- SrCr2PaO8 [I-4m2]: r2SCAN+U fully spin-polarised energy range at the top of the valence band 0.12 eV, opposite-spin CBM relative to the overall CBM 0.75 eV